Compound, Space group, Case, Theory, Calculated band gap [eV]
IrPSe, "P213, no. 198", -, HSE06 hybrid DFT, 2.23
MgSe3Ti, "R-3, no. 148", on the lattice of MgSiSe3, N12-SX, 1.04